Formula; Space group; System; Theory; Remark; Result
amorphous Zr36La26Si26Al12 oxide; -; -; r2SCAN+rVV10; "a learned potential made the glass; this method failed its lab check; its conductivities tend to be low"; "harmonic (Allen-Feldman) thermal conductivity at 100 K 0.395 W/(m K); harmonic (Allen-Feldman) thermal conductivity at 150 K 0.544 W/(m K); harmonic (Allen-Feldman) thermal conductivity at 200 K 0.649 W/(m K); harmonic (Allen-Feldman) thermal conductivity at 250 K 0.724 W/(m K); harmonic (Allen-Feldman) thermal conductivity at 400 K 0.845 W/(m K); harmonic (Allen-Feldman) thermal conductivity at 500 K 0.883 W/(m K)"
Y2Co2In; Immm; -; WC; -; magnetization M 0.11 μB/atom
PbCeI6; C2/c; -; r2SCAN+rVV10; -; volume 44.5 Å3/atom
cesium borohydride (CsBH4); F-43m; -; r2SCAN+D3(BJ); -; volume 15.9 Å3/atom
ordered AlP0.5As0.25Sb0.25; P-42m; -; PBEsol; -; ΔEf -0.37 eV per atom
In6GaNAs6; Cm; neutral missing indium atom (site 5 of 6), cell size N_atoms = 42; r2SCAN+D4; doubtful; "net spin magnetization integrated over the cell 0.358 μ_B; maximum local spin moment 0.080 μ_B"
SrMg4Ag(001); Cmcm; -; r2SCAN; -; vacuum work function 3.22 eV
c-indium oxide; -; titanium–magnesium defect pair (Ti_In–Mg_In); PBE0; "the host may rearrange around Mg_In–Ti_In(+2); the host may rearrange around Mg_In(+1)"; pair binding energy (energy released on pairing) for (Mg_In–Ti_In)^{+2} formed from Mg_In^{+1} + Ti_In^{+1} -0.04 eV
La5As4S; Immm; -; r2SCAN+rVV10; -; "absorption cross section per particle volume (C_abs/V) for a small sphere immersed in water, 400 to 700 nm 10 μm²/μm³; absorption cross section per particle volume (C_abs/V) for a small sphere immersed in water, 700 to 1350 nm 3.1 μm²/μm³"
ZnGaAlTe2Se2; P1; -; r2SCAN+rVV10; -; "ratio of bulk to shear moduli (K/G) 1.67; longitudinal wave velocity 3.83 km/s; vt 2.21 km/s; average sound velocity 2.45 km/s; Debye temperature θD 243 K; κ_min 0.51 W/(m K)"
ordered Mg0.25Zn0.75S; Pm; -; r2SCAN; signs depend on the cell's orientation; "piezoelectric strain constant d11 -3.4 pC/N; piezoelectric strain constant d12 1.8 pC/N; piezoelectric strain constant d13 2.1 pC/N; piezoelectric strain constant d15 0.0 pC/N; piezoelectric strain constant d24 3.4 pC/N; piezoelectric strain constant d26 5.8 pC/N"
aluminum antimonide (110) [F-43m] on ZrCoBi (110) [F-43m], coincidence cell 2; -; -; r2SCAN+rVV10; -; "work of separation 1.67 J/m^2; shortest interfacial contact distance 2.33 angstrom; interfacial dipole shift 0.641 eV"
C14H16N2O6Zn; P2_1/c; -; r2SCAN+rVV10; -; "carbon 2p occupation number per atom 2.7; band center ε_2p − E_VBM of occupied C states -4.91 eV; oxygen 2p occupation number per atom 4.9; band center ε_2p − E_VBM of occupied O states -3.50 eV"
Sr2Pt3ZnAl4; P-4m2; -; r2SCAN; -; "mean Bader atomic volume of strontium 17.9 Å^3; mean Bader atomic volume of platinum 35.1 Å^3; mean Bader atomic volume of zinc 20.8 Å^3; mean Bader atomic volume of aluminum 9.3 Å^3"
β-silicon nitride; -; vacancy–phosphorus defect pair (v_Si–P_Si); r2SCAN; "the host may rearrange around P_Si–v_Si(-1); the host may rearrange around P_Si–v_Si(-2); P_Si–v_Si can rearrange into a lower defect"; charge-state transition level (-1/-2) referenced to the VBM 1.82 eV
Fe3Ni3Si2; Pmmm; -; r2SCAN; -; "iron 3d occupation number per atom 6.8; Fe 3d-band center vs. EF (occupied states) -3.01 eV; nickel 3d occupation number per atom 8.9; Ni 3d-band center vs. EF (occupied states) -2.45 eV; silicon 3p occupation number per atom 3.1; Si 3p-band center vs. EF (occupied states) -5.00 eV"